Simulation summary

- Ga4C2SSe (space group I-4): DFT-r2SCAN frequency of the lowest Γ-point optical mode (negative values denote imaginary frequencies) 110.3 cm⁻¹, directionally averaged linear coefficient of thermal expansion (CTE) at room temperature 5.936 10⁻⁶/K, Grüneisen constant γ at room temperature 0.958, constant-pressure heat capacity (Cp) at room temperature 162.72 J/(mol K), entropy at 298.15 K 187.68 J/(mol K)